Computed values

[PBEsol] HfWO5 (No. 31): unit cell volume = 197.4 Å³, number of atoms in the cell = 14